First-principles data

Calculations on Ti$_2$Ge (space group Pnma) with DFT (r2SCAN) yield an electrons per atom (filled shells, Ti 3d) of 3.0, a band centre from the Fermi level (filled shells, Ti 3d) of -1.46 eV, an electrons per atom (filled shells, Ge 4s) of 1.4, a band centre from the Fermi level (filled shells, Ge 4s) of -9.18 eV, an electrons per atom (filled shells, Ge 4p) of 3.2 and a band centre from the Fermi level (filled shells, Ge 4p) of -3.15 eV.
Calculations on Ca$_4$SiN$_4$ (space group P$\bar{1}$) with DFT (r2SCAN) yield an elastic constant (C11) of 159 GPa, an elastic constant (C12) of 61.3 GPa, an elastic constant (C13) of 70.5 GPa, an elastic constant (C22) of 202 GPa, an elastic constant (C23) of 71.5 GPa and an elastic constant (C33) of 146 GPa.
Calculations on electrons in Sc3InS6 (space group R3) with HSE06 + SOC yield a Seebeck coefficient at 300 K (doping 1e+18 per cm³) of -606 μV/K, a Seebeck coefficient at 300 K (doping 1e+19 per cm³) of -408 μV/K, a Seebeck coefficient at 300 K (doping 1e+20 per cm³) of -218 μV/K and a Seebeck coefficient at 300 K (doping 1e+21 per cm³) of -70 μV/K.
With DFT (r2SCAN), we obtain for Pt$_3$Te$_2$ (space group Cmcm) a density of 13.74 g/cm³, a mean distance to the nearest neighbour of 2.703 Å, a lattice constant a of 4.013 Å, a lattice constant b of 13.16 Å, a lattice constant c of 7.696 Å and a mean distance from the Pt site to its first shell of neighbours of 2.922 Å.
With DFT (r2SCAN), we obtain for tetragonal BaBi$_4$Ti$_4$O$_{15}$ an electron mass (in the ab plane) of 0.67 m_e.
With r²SCAN+rVV10, we obtain for CsSnBrCl2 (space group I4/mcm) a mean Bader basin volume (Cs) of 40.5 Å³, a mean Bader basin volume (Sn) of 21.7 Å³, a mean Bader basin volume (Br) of 40.8 Å³ and a mean Bader basin volume (Cl) of 34.6 Å³.
With DFT (r2SCAN), we obtain for TlPdF$_6$ (space group P$\bar{1}$) an energy above hull of 44 meV/atom, a cohesive energy of 3.13 eV/atom, a density of 6.23 g/cm³ and a formation energy with spin-orbit coupling of -1.686 eV/atom.
With DFT (r2SCAN), we obtain for Sr$_2$Ca$_6$Ni (space group Fm$\bar{3}$m) a states at the Fermi level per eV per atom of its element (Sr 4d) of 0.67, a states at the Fermi level per eV per atom of its element (Ca 3d) of 0.36 and a states at the Fermi level per eV per atom of its element (Ni 3d) of 0.099.
With DFT (PBEsol), we obtain for TaNbPt2 (space group C2/m) a density of states within about 0.2 eV of the Fermi level of 0.785 states/eV per atom.
Calculations on P63/mmc TaS2(0001) on Cmc21 WP2(111) with r²SCAN+rVV10 yield a work of separation of 1.07 J/m², a shortest distance across of 2.16 Å and a contact potential of 1.49 eV.
Calculations on Pt(001) in contact with AlF$_3$(01$\bar{1}$2) with r²SCAN+rVV10 with HSE06 band edges yield an electron barrier of 2.76 eV.
Calculations on pyrite-type OsS$_2$ (space group Pa$\bar{3}$) with BEEF-vdW yield a formation energy of -0.30 eV per atom. When OsS2 (Pa-3) is measured, the formation enthalpy is -146 kJ/mol (298 K).
With r²SCAN+U, we obtain for Co5RhO8 (space group R-3m) (at 600 K) a cubic forces at classical thermal displacements percent of harmonic of 20, a four phonon percent of heat carrying phonons scattering of 7 and a tunnelling percent of conductivity of 2.
With r²SCAN+U, we obtain for BaMo(AsO4)2 (space group P-3) a Curie Weiss temperature of -14 K.
Calculations on VCoNi2 (space group I-4m2) with DFT (r2SCAN) yield a states at the Fermi level of 0.69 per eV per atom.
Calculations on HgZn$_2$S$_3$ (space group P6$_3$mc) with DFT (r2SCAN) yield a volume of 21.5 Å³ per atom.
Calculations on Co$_4$Rh (space group I4/m) (+2% biaxial strain in the (001) plane) with WC yield a density of states within about 0.2 eV of the Fermi level of 1.279 states/eV per atom, a spin polarisation near the Fermi level of -65.17 % and a largest spin moment on one atom of 1.803 μB.
With r²SCAN and r²SCAN+rVV10, we obtain for CaZn$_2$(BO$_3$)$_2$ (space group P$\bar{3}$) an electronic permittivity of 3.07, an ionic permittivity of 5.79, a refractive index of 1.75, a birefringence of 0.099, a reflectance below the gap of 0.075 and an electronic polarisability of 12.5 Å³ per formula unit.
With r²SCAN+rVV10, we obtain for a film of rhombohedral Bi$_3$Se$_4$(0001) on orthorhombic PtO$_2$(110) (remark: this method failed a lab check: work of separation) a work of separation of 1.35 J/m².
With DFT (r2SCAN), we obtain for CaInAl (space group Pnma) a formation energy of -0.43 eV per atom.
Calculations on MgZr$_2$Ru$_5$B$_2$ (space group P4/mbm) with DFT (r2SCAN) yield a field gradient Vzz (Mg) of -0.32 ×10²¹ V/m², a field gradient's asymmetry (Mg) of 0.00, a quadrupole coupling size (Mg) of 1.56 MHz, a highest NQR line (Mg) of 0.468 MHz, a field gradient Vzz (Zr) of 5.59 ×10²¹ V/m² and a field gradient's asymmetry (Zr) of 0.35.
With r²SCAN+rVV10, we obtain for SrLa5P6 (space group C2/m) an elastic constant (C46) of 14.9 GPa.
Calculations on Ba(PF6)F (space group P-1) with DFT (r2SCAN) yield an elastic constant (C24) of -4.7 GPa, an elastic constant (C25) of -0.8 GPa, an elastic constant (C26) of 2.6 GPa, an elastic constant (C34) of -2.9 GPa, an elastic constant (C35) of -5.4 GPa and an elastic constant (C36) of 1.2 GPa.
Calculations on VMo$_2$B$_2$ (space group Cmmm) with DFT (r2SCAN) yield a reflectance (450 nm) of 50 %, a reflectance (550 nm) of 50 %, a reflectance (633 nm) of 55 % and a reflectance (650 nm) of 56 %.
Calculations on Ag$_2$NiBr$_6$ (space group P2$_1$/c) with hybrid DFT (HSE06) yield a calculated band gap of 0.32 eV.
With r²SCAN+rVV10, we obtain for the 193Ir nuclear gamma resonance (NGR) spectrum of IrAsBr$_2$ (space group P3m1) an isomer shift against Ir metal (Ir) of -0.44 mm/s.
Calculations on TaNb6 (space group I4/mmm) with DFT (r2SCAN) yield a unscreened plasma energy of free electrons of 8.37 eV, a least unscreened plasma energy over polarisations of 8.07 eV, a lowest plasmon of 10.99 eV, a plasmonic quality −ε1/ε2 at 633 nm of 0.12, a sunlight absorbed by an opaque piece of 31 % and a daylight through a 10 nm film of 24 %.
Calculations on C$_{16}$H$_{14}$CuN$_8$ (space group P2$_1$/c) with r²SCAN+rVV10 shifted to the HSE06 gap yield an onset of direct absorption at 1 per μm of 4.05 eV, a calculated onset above band gap of 0.69 eV, an onset of direct absorption at 10 per μm of 4.31 eV, a direct absorption at 589 nm of 0.00 per μm and an efficiency of an ideal solar cell 0.5 μm thick by direct absorption of 0.4 %.
Calculations on Zr$_3$SnSe$_2$Te$_6$ (space group P2/m) with hybrid DFT (HSE06) (remark: doubtful: it includes the strain energy of another functional's geometry) yield a formation energy of -0.92 eV per atom.
With r²SCAN+rVV10 with HSE06 band edges, we obtain for In on Sb's site in InSb2S4Cl (space group C2/m) (site 4i at 0.45 0 0.22, in the growth that favours it most) (remark: further charges may be stable) a formation energy with Fermi level in mid gap of 0.71 eV.
Calculations on the V$_{Ge}^{0}$ defect in Pt$_3$Ge$_2$ (space group Cmcm) (site 4a at 0 0 0, Ge-rich) with DFT (r2SCAN) yield a unrelaxed formation energy of 1.51 eV and a change of net moment of 0.0 μB.
With r²SCAN+D3(BJ), we obtain for C12H16Cl2AgN4O2 (space group P-1, no. 2) a volume of 10.0 Å³ per atom.